Calculated properties

Ti3Pt–GaSb(110) interface by r²SCAN with HSE06 band edges (remark: this method failed its lab check) => n-type Schottky barrier height 0.25 eV, p-type Schottky barrier height 0.28 eV
MgAl2O4(001) with a Mo(110) overlayer by r²SCAN+rVV10 with HSE06 band edges => n-type Schottky barrier height 2.83 eV
SiGe covered by a-Mg2Ta2O7 by r²SCAN with hybrid band edges (remark: a learned potential made the glass; this method failed its lab check) => conduction band offset (CBO, Mg2Ta2O7 relative to SiGe) 1.897 eV, valence band offset (VBO, barrier for holes) 3.516 eV
Sb in place of Si at the interface of PtSi(001) on Si(001), 0.84×10¹⁴ per cm² by hybrid DFT (HSE06) (remark: an idealized interface; the same calculation in r2SCAN failed its lab check) => barrier height for electrons (Φ_B,n) 0.77 eV, valence-band Schottky barrier 0.38 eV
Fm-3m ZrN(100) on P212121 BaSiO3(001) by r²SCAN+rVV10 with HSE06 band edges (remark: this method failed a lab check: a barrier's change between two metals on one substrate) => n-type Schottky barrier height 0.149 eV, p-type Schottky barrier height 6.31 eV
LiYF4(112) with an Al3Sc(111) overlayer by r²SCAN+rVV10 with HSE06 band edges => n-type Schottky barrier height 3.36 eV
YRh5 on 6H-SiC(000-1) by r²SCAN with HSE06 band edges (remark: this method failed its lab check) => n-type Schottky barrier height 0.78 eV, p-type Schottky barrier height 2.13 eV
film of Au(110) on CsAu(110) by r²SCAN+rVV10 with HSE06 band edges (remark: this method failed a lab check: a barrier's change between two metals on one substrate) => n-type Schottky barrier height 0.554 eV, p-type Schottky barrier height 0.516 eV
GaN(11−20) with a La(001) overlayer by r²SCAN+rVV10 with HSE06 band edges => n-type Schottky barrier height 1.32 eV
Y3Si5–Si(001) interface, with Te segregation by r²SCAN with HSE06 band edges (remark: this method failed its lab check) => n-type Schottky barrier height 0.77 eV, p-type Schottky barrier height 0.35 eV
monolayer GeS on Nb2CS2 by r²SCAN+rVV10 with HSE06 band edges (remark: this method failed a lab check: a barrier's change between two contacts, against spectra) => n-type Schottky barrier height 2.13 eV, p-type Schottky barrier height 0.271 eV
TaAl3–H-terminated diamond(110) interface by r²SCAN with HSE06 band edges (remark: this method failed its lab check) => n-type Schottky barrier height 4.86 eV, p-type Schottky barrier height 0.44 eV
amorphous P0.6Hf0.4O1.97N0.22 on 4H-SiC by r²SCAN with hybrid band edges (remark: a learned potential made the glass; this method failed a lab check: barrier for electrons) => conduction band offset (CBO, P0.6Hf0.4O1.97N0.22 relative to 4H-SiC) 2.928 eV
Ti(0001) on C(111) (diamond structure) by r²SCAN+rVV10 with HSE06 band edges => n-type Schottky barrier height 3.98 eV
Pb(110)/1L-ZrSe2 by r²SCAN+rVV10 with HSE06 band edges (remark: this method failed a lab check: a barrier's change between two contacts, against spectra) => n-type Schottky barrier height 0.215 eV, p-type Schottky barrier height 0.827 eV
HfMo2–AlGaAs2(001) interface by r²SCAN with HSE06 band edges (remark: this method failed its lab check) => n-type Schottky barrier height 0.73 eV, p-type Schottky barrier height 1.01 eV